With DFT (PBEsol), we obtain for W2P (I4/mcm) a volume of the conventional unit cell of 167.7 Å³ and a number of atoms in the cell of 12.